DFT results

Ba2ZnSn2 (space group C2/m) was studied in DFT-r2SCAN, where its field gradient Vzz (Zn) equals 7.72 ×10²¹ V/m², its field gradient's asymmetry (Zn) equals 0.12, its quadrupole coupling size (Zn) equals 22.8 MHz and its highest NQR line (Zn) equals 6.81 MHz. LiZrO(PO4) (space group C2/c, no. 15) was studied in DFT-r2SCAN, where its field gradient Vzz (Li) equals -0.26 ×10²¹ V/m², its field gradient's asymmetry (Li) equals 0.53, its quadrupole coupling size (Li) equals 0.253 MHz, its highest NQR line (Li) equals 0.132 MHz, its field gradient Vzz (Zr) equals -17.0 ×10²¹ V/m² and its field gradient's asymmetry (Zr) equals 0.25. CsCoRhCl6 (space group C2) was studied in r²SCAN+U+rVV10, where its field gradient Vzz (Cs) equals -9.82 ×10²¹ V/m², its field gradient's asymmetry (Cs) equals 0.01, its quadrupole coupling size (Cs) equals 0.814 MHz, its highest NQR line (Cs) equals 0.175 MHz, its field gradient Vzz (Co) equals 8.44 ×10²¹ V/m² and its field gradient's asymmetry (Co) equals 0.02. KLiHgBr4 (space group P21/m) was studied in r²SCAN+rVV10, where its field gradient Vzz (K) equals -0.66 ×10²¹ V/m², its field gradient's asymmetry (K) equals 0.21, its quadrupole coupling size (K) equals 0.963 MHz, its highest NQR line (K) equals 0.485 MHz and its field gradient Vzz (Li) equals -0.025 ×10²¹ V/m². Within DFT-r2SCAN, hexagonal BaVSe3 is found to have a field gradient Vzz (Ba) of 5.39 ×10²¹ V/m², a field gradient's asymmetry (Ba) of 0.00, a quadrupole coupling size (Ba) of 30.7 MHz, a highest NQR line (Ba) of 15.4 MHz, a field gradient Vzz (V) of 0.38 ×10²¹ V/m² and a field gradient's asymmetry (V) of 0.00. SrCu2GaAl (space group Imm2, no. 44) was studied in DFT-r2SCAN, where its field gradient Vzz (Sr) equals -1.91 ×10²¹ V/m², its field gradient's asymmetry (Sr) equals 0.25, its quadrupole coupling size (Sr) equals 14.1 MHz, its highest NQR line (Sr) equals 2.34 MHz, its field gradient Vzz (Ga) equals -3.67 ×10²¹ V/m² and its field gradient's asymmetry (Ga) equals 0.13. Within DFT-r2SCAN, Ni2PtCu3 (space group R-3m, no. 166) is found to have a field gradient Vzz (Cu) of 2.28 ×10²¹ V/m², a field gradient's asymmetry (Cu) of 0.74, a quadrupole coupling size (Cu) of 12.1 MHz and a highest NQR line (Cu) of 6.60 MHz. Within DFT-r2SCAN, TiPd2Bi (space group P4/mmm) is found to have a field gradient Vzz (Ti) of 3.24 ×10²¹ V/m², a field gradient's asymmetry (Ti) of 0.00, a quadrupole coupling size (Ti) of 19.3 MHz, a highest NQR line (Ti) of 4.14 MHz, a field gradient Vzz (Pd) of -6.49 ×10²¹ V/m² and a field gradient's asymmetry (Pd) of 0.00. Within DFT-r2SCAN, Ba2FeNi2N2 (space group Cmce) is found to have a field gradient Vzz (Ni) of -5.13 ×10²¹ V/m², a field gradient's asymmetry (Ni) of 0.22, a quadrupole coupling size (Ni) of 20.1 MHz, a highest NQR line (Ni) of 10.1 MHz, a field gradient Vzz (N) of 1.82 ×10²¹ V/m² and a field gradient's asymmetry (N) of 0.17. Within r²SCAN+rVV10, BaAg2BiSb (space group P4/nmm, no. 129) is found to have a field gradient Vzz (Ba) of 3.35 ×10²¹ V/m², a field gradient's asymmetry (Ba) of 0.00, a quadrupole coupling size (Ba) of 19.1 MHz, a highest NQR line (Ba) of 9.56 MHz, a field gradient Vzz (Bi) of -61.1 ×10²¹ V/m² and a field gradient's asymmetry (Bi) of 0.00. Within DFT-r2SCAN, Zn3Sb4O6F6 (space group I-43m, no. 217) is found to have a field gradient Vzz (F) of 8.02 ×10²¹ V/m² and a field gradient's asymmetry (F) of 0.00. Rb3Y2NpSe6 (space group C2/m, no. 12) was studied in r²SCAN+rVV10, where its field gradient Vzz (Y) equals 1.26 ×10²¹ V/m² and its field gradient's asymmetry (Y) equals 0.09. NaLi2CeSb2 (space group P-3m1, no. 164) was studied in DFT-r2SCAN, where its field gradient Vzz (Na) equals -0.157 ×10²¹ V/m², its field gradient's asymmetry (Na) equals 0.00, its quadrupole coupling size (Na) equals 0.396 MHz, its highest NQR line (Na) equals 0.198 MHz, its field gradient Vzz (Li) equals 0.042 ×10²¹ V/m² and its field gradient's asymmetry (Li) equals 0.00. CoIr2 (space group Immm, no. 71) was studied in DFT-r2SCAN, where its field gradient Vzz (Co) equals -1.13 ×10²¹ V/m², its quadrupole coupling size (Co) equals 11.5 MHz and its highest NQR line (Co) equals 2.43 MHz. Ca2RhIr3Ga4 (space group P-4m2, no. 115) was studied in DFT-r2SCAN, where its field gradient Vzz (Ca) equals -0.32 ×10²¹ V/m², its field gradient's asymmetry (Ca) equals 0.49, its quadrupole coupling size (Ca) equals 0.319 MHz, its highest NQR line (Ca) equals 0.067 MHz, its field gradient Vzz (Rh) equals 8.84 ×10²¹ V/m² and its field gradient's asymmetry (Rh) equals 0.00. La3Ni (space group Cmcm, no. 63) was studied in DFT-r2SCAN, where its field gradient Vzz (Ni) equals 5.75 ×10²¹ V/m², its quadrupole coupling size (Ni) equals 22.5 MHz and its highest NQR line (Ni) equals 11.3 MHz. NdNiGe2 (space group Cmcm) was studied in DFT-r2SCAN, where its field gradient Vzz (Ni) equals 0.97 ×10²¹ V/m², its field gradient's asymmetry (Ni) equals 0.69, its quadrupole coupling size (Ni) equals 3.81 MHz and its highest NQR line (Ni) equals 2.05 MHz. NaSmCoWO6 (space group P21) was studied in r²SCAN+U, where its field gradient Vzz (Na) equals -0.69 ×10²¹ V/m², its field gradient's asymmetry (Na) equals 0.62, its quadrupole coupling size (Na) equals 1.74 MHz, its highest NQR line (Na) equals 0.922 MHz, its field gradient Vzz (Co) equals 9.89 ×10²¹ V/m² and its field gradient's asymmetry (Co) equals 0.19. Pt2Mo-type MoNi2 was studied in DFT-r2SCAN, where its field gradient Vzz (Mo) equals -1.56 ×10²¹ V/m², its field gradient's asymmetry (Mo) equals 0.62, its quadrupole coupling size (Mo) equals 0.832 MHz, its highest NQR line (Mo) equals 0.234 MHz, its field gradient Vzz (Ni) equals 3.13 ×10²¹ V/m² and its field gradient's asymmetry (Ni) equals 0.85. ThTe2At2 (space group C2/m) was studied in r²SCAN+rVV10, where its field gradient Vzz (Th) equals -1.63 ×10²¹ V/m², its field gradient's asymmetry (Th) equals 0.47, its quadrupole coupling size (Th) equals 123 MHz, its highest NQR line (Th) equals 35.4 MHz, its field gradient Vzz (At) equals -36.3 ×10²¹ V/m² and its field gradient's asymmetry (At) equals 0.68. AcGa (space group Cmcm) was studied in DFT-r2SCAN, where its field gradient Vzz (Ac) equals 2.56 ×10²¹ V/m², its field gradient's asymmetry (Ac) equals 0.57, its field gradient Vzz (Ga) equals -2.50 ×10²¹ V/m², its field gradient's asymmetry (Ga) equals 0.83, its quadrupole coupling size (Ga) equals 10.3 MHz and its highest NQR line (Ga) equals 5.74 MHz. Within DFT-r2SCAN, Y2MgSnO6 (space group R3, no. 146) is found to have a field gradient Vzz (Mg) of 0.45 ×10²¹ V/m², a field gradient's asymmetry (Mg) of 0.00, a quadrupole coupling size (Mg) of 2.18 MHz, a highest NQR line (Mg) of 0.653 MHz, a field gradient Vzz (Sn) of 1.71 ×10²¹ V/m² and a field gradient's asymmetry (Sn) of 0.00. LaPdAu2 (space group Pmmn, no. 59) was studied in DFT-r2SCAN, where its field gradient Vzz (La) equals 9.67 ×10²¹ V/m², its field gradient's asymmetry (La) equals 0.14, its quadrupole coupling size (La) equals 48.2 MHz, its highest NQR line (La) equals 10.3 MHz, its field gradient Vzz (Pd) equals 17.8 ×10²¹ V/m² and its field gradient's asymmetry (Pd) equals 0.00. Within r²SCAN+rVV10, Fe3Te2 (space group Ibam, no. 72) is found to have a field gradient Vzz (Te) of -4.18 ×10²¹ V/m² and a field gradient's asymmetry (Te) of 0.43. LiPaCSe (space group R-3m, no. 166) was studied in DFT-r2SCAN, where its field gradient Vzz (Li) equals 0.035 ×10²¹ V/m², its field gradient's asymmetry (Li) equals 0.00, its quadrupole coupling size (Li) equals 0.034 MHz, its highest NQR line (Li) equals 0.017 MHz, its field gradient Vzz (C) equals -0.23 ×10²¹ V/m² and its field gradient's asymmetry (C) equals 0.00. Pt2Cu (space group Pnma, no. 62) was studied in DFT-r2SCAN, where its field gradient Vzz (Cu) equals -1.53 ×10²¹ V/m², its field gradient's asymmetry (Cu) equals 0.55, its quadrupole coupling size (Cu) equals 8.16 MHz and its highest NQR line (Cu) equals 4.28 MHz. LiTlCdBr4 (space group P21/m, no. 11) was studied in r²SCAN+rVV10, where its field gradient Vzz (Li) equals -0.017 ×10²¹ V/m², its field gradient's asymmetry (Li) equals 0.81, its quadrupole coupling size (Li) equals 0.016 MHz, its highest NQR line (Li) equals 0.009 MHz, its field gradient Vzz (Tl) equals -6.02 ×10²¹ V/m² and its field gradient's asymmetry (Tl) equals 0.08. ordered In0.6Ga0.4 (space group P4/mbm, no. 127) was studied in DFT-r2SCAN, where its field gradient Vzz (Ga) equals -3.37 ×10²¹ V/m², its field gradient's asymmetry (Ga) equals 0.17, its quadrupole coupling size (Ga) equals 13.9 MHz and its highest NQR line (Ga) equals 6.99 MHz. Within r²SCAN+rVV10, ordered Cs0.8K0.2I (space group I4/mmm, no. 139) is found to have a field gradient Vzz (K) of -0.72 ×10²¹ V/m², a field gradient's asymmetry (K) of 0.00, a quadrupole coupling size (K) of 1.05 MHz and a highest NQR line (K) of 0.526 MHz. Within DFT-r2SCAN, SrMgRu2O8 (space group P-3m1, no. 164) is found to have a field gradient Vzz (Sr) of -12.4 ×10²¹ V/m², a field gradient's asymmetry (Sr) of 0.01, a quadrupole coupling size (Sr) of 91.4 MHz, a highest NQR line (Sr) of 15.2 MHz, a field gradient Vzz (Mg) of -0.46 ×10²¹ V/m² and a field gradient's asymmetry (Mg) of 0.01. C15 PrPt2 was studied in DFT-r2SCAN, where its field gradient Vzz (Pr) equals 0.00 ×10²¹ V/m². CuAlIBr3 (space group P1, no. 1) was studied in r²SCAN+rVV10, where its field gradient Vzz (Cu) equals 0.69 ×10²¹ V/m², its field gradient's asymmetry (Cu) equals 0.66, its quadrupole coupling size (Cu) equals 3.67 MHz, its highest NQR line (Cu) equals 1.96 MHz, its field gradient Vzz (Al) equals 0.186 ×10²¹ V/m² and its field gradient's asymmetry (Al) equals 0.34.